We ran HSE06 hybrid DFT on MnC₂O₆ (No. 148) (remark: doubtful) and found that its m_h* (harmonic average over directions) is 2.088 m_0.

We ran r2SCAN meta-GGA on calcium metaniobate (No. 162) and found that its electron occupation of the 4d subshell per niobium atom is 2.5, its occupied Nb 4d band center relative to the valence band maximum is -3.35 eV, its electron occupation of the 2p subshell per oxygen atom is 4.9 and its occupied O 2p band center relative to the valence band maximum is -1.80 eV.

We ran r2SCAN meta-GGA on the (001) surface of Sr2Pd (Pnma) (ending in Sr over Pd, Sr and Sr) and found that its γ_surf is 0.38 J/m^2.

We ran r2SCAN meta-GGA on Ag₂ZnSiO₄ (No. 7) ((010)-plane biaxial strain: +1.5%, cell clamped out of plane) and found that its mean nearest-neighbour (NN) spacing is 1.866 Å, its shortest Ag–neighbor distance in the first coordination shell is 2.354 Å and its largest Ag–ligand distance in the first coordination shell is 2.545 Å.

When Nd2MgNi2 (P4/mbm) is calculated with r2SCAN meta-GGA, the B_0 is 65 GPa.

We ran DD-RSH-CAM with spin-orbit coupling on ThMo₆Se₆S₂ (No. 148) and found that its theoretical DD-RSH-CAM minimum direct gap minus fundamental gap is 0.23 eV.

We ran r2SCAN meta-GGA on YCuAu₄Ga₂ (No. 166) and found that its electron occupation of the 4s subshell per gallium atom is 1.4, its gallium 4s band centre (filled states only, Fermi level at zero) is -6.76 eV, its electron occupation of the 4p subshell per gallium atom is 2.5 and its gallium 4p band centre (filled states only, Fermi level at zero) is -3.80 eV.

When Sr₂CoN₂ (No. 139) is calculated with r2SCAN meta-GGA, the absolute value of the nuclear quadrupole coupling constant of cobalt is 263 MHz, the highest ν_NQR(Co) is 56.3 MHz, the EFG V_zz (N) is -2.16 ×10²¹ V/m², the η of the EFG at N is 0.02, the absolute value of the nuclear quadrupole coupling constant of nitrogen is 1.07 MHz and the highest ν_NQR(N) is 0.805 MHz.

When BiCdSe₂Br (No. 62) is calculated with AMSET (on r2SCAN's bands), the electron mobility (μ_e) in the PD is 19.0 cm² V⁻¹ s⁻¹ and the hole drift mobility in the photodiode is 4.0 cm² V⁻¹ s⁻¹.

We ran r2SCAN + spin-orbit coupling on TaV4Fe5 (P4/mmm) and found that its Ta orbital moment for magnetization along the c axis is -0.004 μB.

We ran r2SCAN meta-GGA on Ni₂PtIn (No. 119) and found that its convex hull distance ΔE_hull is 110 meV per atom, its E_coh is 4.55 eV atom⁻¹, its ρ_calc is 12.65 g cm⁻³ and its formation energy with SOC is -0.194 eV atom⁻¹.

We ran r2SCAN+rVV10 on CuGaGeTe₄ (No. 82) and found that its average electron effective mass is 0.45 m_0.